{"formula": "K2AgRhF6 (potassium silver rhodium fluoride)", "sg": "Fm-3m, no. 225", "xc": "PET-MAD-S 1.6 (machine-learned potential)", "V/N [Å³/atom]": 16.0}
{"formula": "Mg2Ag3Au2 intermetallic", "sg": "C2/m, no. 12", "xc": "DFT (r2SCAN)", "imaginary dielectric function ε_2 (interband only) at 0.5 eV": 89, "imaginary dielectric function ε_2 (interband only) at 0.75 eV": 83, "imaginary dielectric function ε_2 (interband only) at 1 eV": 42, "imaginary dielectric function ε_2 (interband only) at 1.25 eV": 22, "imaginary dielectric function ε_2 (interband only) at 1.5 eV": 15, "imaginary dielectric function ε_2 (interband only) at 2 eV": 6.7}
{"formula": "largely disordered NbY–amorphous HfO2 interface, interfacial oxygen 2 nm⁻²", "xc": "r2SCAN with HSE06 band edges", "remark": "a learned potential made the glass; doubtful", "p-type SBH [eV]": 4.63}
{"formula": "WO3 (tungsten oxide)", "sg": "P21/c, no. 14", "case": "vacancy on the oxygen sublattice, crystallographic site 4e at (0.25, 0.18, 0.49), synthesis conditions most favoring the defect", "xc": "r2SCAN with HSE06 band edges", "remark": "further charges may be stable", "formation energy in the +2 charge state with the Fermi level at the valence band maximum [eV]": -3.87}
{"formula": "InP(001) covered by PdCoO2", "xc": "DFT (r2SCAN)", "interfacial energy [J/m2]": -1.77}
{"formula": "RbLiSnCl6", "sg": "P312", "case": "-0.8% biaxial strain in the (0001) plane", "xc": "hybrid DFT (HSE06)", "lowest zone-center optical phonon frequency (negative if imaginary) [1/cm]": 47.40}
{"formula": "4H-SiC", "case": "defect pair of a substitutional chlorine impurity at the carbon site and antisite carbon on the silicon sublattice", "xc": "hybrid DFT (HSE06)", "remark": "C_Si–Cl_C can rearrange into a lower defect", "trap level E_t − E_v (+3/+2) [eV]": 0.92, "trap depth E_c − E_t (+3/+2) [eV]": 2.22, "trap level E_t − E_v (+2/+1) [eV]": 2.00, "trap depth E_c − E_t (+2/+1) [eV]": 1.14, "trap level E_t − E_v (+1/0) [eV]": 2.63, "trap depth E_c − E_t (+1/0) [eV]": 0.51}
{"formula": "La2O2Se", "sg": "P-3m1, no. 164", "case": "free holes", "xc": "HSE06 + SOC", "Seebeck coefficient α for a doping density of 1e+18/cm³ at 900 K [uV/K]": 667, "Seebeck coefficient α for a doping density of 1e+19/cm³ at 900 K [uV/K]": 469, "Seebeck coefficient α for a doping density of 1e+20/cm³ at 900 K [uV/K]": 276, "Seebeck coefficient α for a doping density of 1e+21/cm³ at 900 K [uV/K]": 120}
{"formula": "TiAs2O7", "sg": "C2/c, no. 15", "case": "free holes", "xc": "HSE06 + SOC", "Seebeck coefficient α for a doping density of 1e+18/cm³ at room temperature [uV/K]": 679, "Seebeck coefficient α for a doping density of 1e+19/cm³ at room temperature [uV/K]": 481, "Seebeck coefficient α for a doping density of 1e+20/cm³ at room temperature [uV/K]": 285, "Seebeck coefficient α for a doping density of 1e+21/cm³ at room temperature [uV/K]": 112}
{"formula": "Cs4ZnO3 (cesium zinc oxide)", "sg": "P21/c, no. 14", "xc": "r2SCAN+rVV10", "C46 [GPa]": 0.0}
{"formula": "Fm-3m Al(111) on R-3 MgPSe3(0001), fit 2", "xc": "r2SCAN+rVV10", "remark": "this method failed a lab check: work of separation", "ideal work of separation (W_sep) [J/m2]": 0.423}
{"formula": "Co5Hg", "sg": "Cmmm", "xc": "DFT (r2SCAN)", "average DOS within approximately ±0.2 eV of the Fermi level [states/eV per atom]": 0.767, "spin polarization near E_F [%]": -65.79, "VRH shear modulus G [GPa]": 45.44, "Young's modulus E in the Hill approximation [GPa]": 124.7, "maximum spin magnetic moment on a single atom [Bohr magnetons]": 1.966, "Poisson's ratio (Hill)": 0.372}
{"formula": "ScAuAl2 intermetallic", "sg": "P4/mmm, no. 123", "xc": "DFT (r2SCAN)", "bulk resistivity times mean free path along the axis where the product is largest [×10⁻¹⁶ Ω m²]": 12.5}
{"formula": "NiTi", "sg": "Pnma", "case": "(010) surface, 6.1 Å film", "xc": "mBEEF", "computed electronic band gap [eV]": 0.00, "observed": "bulk NiTi (austenite, Pm-3m): band gap = 0 eV (metallic, no gap)"}
{"formula": "ScInS3 (scandium indium sulfide)", "sg": "Cmc21, no. 36", "xc": "r2SCAN+rVV10 and r2SCAN", "remark": "signs depend on the cell's orientation", "piezoelectric coefficient d15 [pC/N]": 9.9, "piezoelectric coefficient d24 [pC/N]": 14.1, "piezoelectric coefficient d31 [pC/N]": 2.3, "piezoelectric coefficient d32 [pC/N]": 2.1, "piezoelectric coefficient d33 [pC/N]": -1.1}
{"formula": "Sm16MoZn7Sb32 (samarium molybdenum zinc antimonide)", "sg": "I-42m, no. 121", "xc": "r2SCAN+rVV10", "V/N [Å³/atom]": 26.8}